Simulation summary

We ran r2SCAN on a (10-10)-oriented hexagonal CeBaN2 surface (space group P6_3/mmc) and found that its specific surface energy is 0.7 J/m^2. We ran r2SCAN+rVV10 with HSE06 band edges on P on S's site in 2H-WS2 (space group P63/mmc) and found that its acceptor ionization energy (0/−) is 0.09 eV and its transition level ε(0/−) measured down from the CBM is 1.48 eV.